Simulation summary

chalcopyrite MgSnSb2 / r²SCAN + SOC (remark: The undoped crystal's own electrons and holes change the coefficient by 10 μV/K or more up to 10¹⁹ per cm³ at 900 K, and the second set's often at heavier doping and lower temperature too. Those values hang on the gap, and on giving electrons and holes the same relaxation time. r2SCAN usually makes a gap too narrow. HSE06 gives these bands a gap of 0.85 eV) / n_i at 600 K 3.3e+16 per cm³ / n_i at 900 K 8.3e+17 per cm³